Calculated properties

SnZn2Te4 (P-42m) (T = 600 K) was studied in r²SCAN+rVV10, where its lattice thermal conductivity within one 100 nm grain (a) equals 1.5 W/(m K), its lattice thermal conductivity within one 100 nm grain (b) equals 1.5 W/(m K) and its lattice thermal conductivity within one 100 nm grain (c) equals 1.8 W/(m K).

Ba2Zn2AsPO (Cm) (at 300 K) was studied in r2SCAN, where its lattice thermal conductivity within one 100 nm grain (a) equals 1.7 W/(m K), its lattice thermal conductivity within one 100 nm grain (b) equals 2.2 W/(m K) and its lattice thermal conductivity within one 100 nm grain (c) equals 1.4 W/(m K).

Within r²SCAN+rVV10, indium sulfide (In2S3) (P6_1) (T = 300 K) is found to have a lattice thermal conductivity within one 100 nm grain (a) of 1.1 W/(m K), a lattice thermal conductivity within one 100 nm grain (b) of 1.1 W/(m K) and a lattice thermal conductivity within one 100 nm grain (c) of 1.3 W/(m K).

Within r2SCAN, Y2GeO7C (P-1) (T = 600 K) is found to have a lattice thermal conductivity within one 100 nm grain (a) of 2.0 W/(m K), a lattice thermal conductivity within one 100 nm grain (b) of 1.7 W/(m K) and a lattice thermal conductivity within one 100 nm grain (c) of 1.7 W/(m K).

Within r²SCAN+U, Sr6ScCrB6O18 (R-3) (T = 300 K) is found to have a lattice thermal conductivity within one 100 nm grain (a) of 1.9 W/(m K), a lattice thermal conductivity within one 100 nm grain (b) of 1.9 W/(m K) and a lattice thermal conductivity within one 100 nm grain (c) of 2.5 W/(m K).

Ag3Gd2CsSe5 (Cmcm) (T = 300 K) was studied in r²SCAN+rVV10, where its lattice thermal conductivity within one 100 nm grain (a) equals 1.0 W/(m K), its lattice thermal conductivity within one 100 nm grain (b) equals 0.53 W/(m K) and its lattice thermal conductivity within one 100 nm grain (c) equals 0.68 W/(m K).

Ga2BaTe4 (P4/nbm) (T = 600 K) was studied in r²SCAN+rVV10, where its lattice thermal conductivity within one 100 nm grain (a) equals 0.60 W/(m K), its lattice thermal conductivity within one 100 nm grain (b) equals 0.60 W/(m K) and its lattice thermal conductivity within one 100 nm grain (c) equals 1.0 W/(m K).

Within r²SCAN+rVV10, Cu2Ca3O4Br2 (I4/mmm) (T = 300 K) is found to have a lattice thermal conductivity within one 100 nm grain (a) of 4.8 W/(m K), a lattice thermal conductivity within one 100 nm grain (b) of 4.8 W/(m K) and a lattice thermal conductivity within one 100 nm grain (c) of 0.61 W/(m K).

Within r2SCAN, scandium oxide (Sc2O3) (R-3c) (T = 300 K) is found to have a lattice thermal conductivity within one 100 nm grain (a) of 9.5 W/(m K), a lattice thermal conductivity within one 100 nm grain (b) of 9.5 W/(m K) and a lattice thermal conductivity within one 100 nm grain (c) of 8.9 W/(m K).

Within r²SCAN+rVV10, BaCuScTe2Se (Cmcm) (at 300 K) is found to have a lattice thermal conductivity within one 100 nm grain (a) of 2.4 W/(m K), a lattice thermal conductivity within one 100 nm grain (b) of 1.2 W/(m K) and a lattice thermal conductivity within one 100 nm grain (c) of 1.9 W/(m K).

Within r2SCAN, CaMn2As2 (P-3m1) (at 300 K) is found to have a lattice thermal conductivity within one 100 nm grain (a) of 5.3 W/(m K), a lattice thermal conductivity within one 100 nm grain (b) of 5.3 W/(m K) and a lattice thermal conductivity within one 100 nm grain (c) of 3.4 W/(m K).

GdTlS2 (R-3m) (T = 300 K) was studied in r²SCAN+rVV10, where its lattice thermal conductivity within one 100 nm grain (a) equals 2.0 W/(m K), its lattice thermal conductivity within one 100 nm grain (b) equals 2.0 W/(m K) and its lattice thermal conductivity within one 100 nm grain (c) equals 0.95 W/(m K).